Q: What does r²SCAN+rVV10 give for In7Br9 [#205]?
A: The calculated Eg (direct) is 1.60 eV.

As measured, Na2ZnGe2S6 (Cc) has a band gap of 3.25 eV.
Q: What does DFT-r2SCAN give for Na2ZnGe2S6 [#9]?
A: The calculated Eg (direct) is 2.77 eV.

Task: estimate the GW (G₀W₀@r²SCAN) result for CaP [P-62m].
Answer: calculated Eg (direct) 2.13 eV, Z_VBM 0.76 and Z(CBM) 0.77

Task: estimate the DFT-HSE06 result for Na14Zn2S9 [#147].
Answer: calculated Eg (direct) 3.41 eV and calculated Eg^SOC 3.39 eV

Q: What does DFT-HSE06 give for K2AgAsO4 [#82]?
A: The calculated Eg (direct) is 3.49 eV and the calculated Eg^SOC is 3.25 eV.

Q: What does DFT-HSE06 give for C12H20O2 [P21]?
A: The calculated Eg (direct) is 5.79 eV and the calculated Eg^SOC is 5.78 eV.

Q: What does DFT-r2SCAN give for Sr2(Se2O5)(SeO3) [#2]?
A: The calculated Eg (direct) is 3.99 eV.

Task: estimate the DFT-HSE06 result for LiPuO4 [#14].
Answer: calculated Eg (direct) 3.28 eV

Task: estimate the DFT-r2SCAN result for MgCdPdF6 [P-31c].
Answer: calculated Eg (direct) 2.45 eV

Q: What does DFT-HSE06 give for V(PO4)Cl [C2/c]?
A: The calculated Eg (direct) is 2.70 eV.

Task: estimate the DFT-HSE06 result for SrNdAuTe3 [#63] (remark: 4f levels left out).
Answer: calculated Eg (direct) 1.36 eV, calculated Eg^SOC 0.97 eV and calculated lowest direct energy gap with spin–orbit effects 1.16 eV

Task: estimate the DFT-HSE06 result for LaPtSb [#216].
Answer: calculated Eg (direct) 0.88 eV, calculated Eg^SOC 0.66 eV and calculated lowest direct energy gap with spin–orbit effects 0.66 eV

Task: estimate the r²SCAN+U result for K2Co3(P2O7)2·2H2O [#14].
Answer: calculated Eg (direct) 3.65 eV

Q: What does DFT-HSE06 give for NaPuMo2O8 [#82]?
A: The calculated Eg (direct) is 2.47 eV.

Q: What does DFT-HSE06 give for C10H12MnN6O2Se2 [#14]?
A: The calculated Eg (direct) is 3.33 eV.

In experiments on BaSnS2 (monoclinic, P21/c), the band gap is 2.4 eV.
Q: What does DFT-HSE06 give for BaSnS2 [#62]?
A: The calculated Eg (direct) is 1.95 eV, the calculated Eg^SOC is 1.90 eV and the calculated lowest direct energy gap with spin–orbit effects is 1.94 eV.

Q: What does DFT-HSE06 give for RbGdHgS3 [#63]?
A: The calculated Eg (direct) is 2.93 eV and the calculated Eg^SOC is 2.89 eV.

Task: estimate the r²SCAN+rVV10 result for K2SrAsS4 [P1].
Answer: calculated Eg (direct) 1.99 eV

Q: What does DFT-HSE06 give for UOBr3 [P42/mnm]?
A: The calculated Eg (direct) is 2.56 eV.

Q: What does r²SCAN+rVV10 give for Fr2SeO3 [#164]?
A: The calculated Eg (direct) is 4.51 eV, the calculated Eg^SOC is 4.37 eV and the calculated lowest direct energy gap with spin–orbit effects is 4.48 eV.

Q: What does DFT-HSE06 give for PaI4 [#15]?
A: The calculated Eg (direct) is 2.87 eV.

Q: What does DFT-HSE06 give for MgB2C2 [Pnnm]?
A: The calculated Eg (direct) is 2.62 eV.

In experiments on Cu2CdSnS4 (I-42m), the band gap is 1.39 eV (tetragonal) and the density is 4.75 g/cm³ (tetragonal).
Task: estimate the DFT-HSE06 result for stannite-type Cu2CdSnS4.
Answer: calculated Eg (direct) 1.19 eV, ρ_calc 4.69 g/cm^3 and ΔE vs. competing phases -16 meV per atom

In the lab, Bi2Fe4O9 (Pbam) shows a smallest direct gap of 2.8 eV (film, optical).
Q: What does DFT-HSE06 give for Bi2Fe4O9 [Pbam]?
A: The calculated Eg (direct) is 3.60 eV.